Computed values

We ran DFT-r2SCAN on Cd1 Hg3 S4 (#160) (ε_[11-20] = +2.4%, uniaxial) and found that its average lateral strain is -0.930 %.

We ran DFT-HSE06 on Cu1 F6 Li1 Sr1 (#149) (ε_[1-100] = +0.75%, uniaxial) and found that its average lateral strain is -0.248 %.

We ran DFT-HSE06 on M-niobium(V) oxide (ε_[110] = -2%, uniaxial) and found that its average lateral strain is 0.407 %.

We ran DFT-r2SCAN on Bi4 La5 Sb1 (#87) (ε_[001] = -2%, uniaxial) and found that its average lateral strain is 0.311 %.